Compound  Space group  Theory  Remark  Result
rhombohedral Re3HfS4Te4  R3m, rhombohedral  GGA-PBEsol  -  unit cell volume (hexagonal axes, 36 atoms) 800.4 Å³; volume per atom 22.23 Å³
orthorhombic HfB (hafnium monoboride)  Cmcm, orthorhombic  MACE-MPA-0 (machine-learned potential)  -  unit-cell volume 101.8 Å³; number of atoms in the cell 8
orthorhombic Al3Ni2  Immm, orthorhombic  HSE06 hybrid DFT  doubtful: it relaxed to a cell whose proportions differ from the given one's by over 8%  cell volume (10 atoms) 132.4 Å³
orthorhombic As2O5 (diarsenic pentoxide)  Cmmm, orthorhombic  GGA-PBEsol  -  conventional cell volume (14 atoms) 154.2 Å³; volume per atom 11.01 Å³